DFT results

At the r²SCAN level, Y2Ni6B [Fm-3m] shows a permittivity at 633 nm (ε1) of 2.2 and a permittivity at 633 nm (ε2) of 24.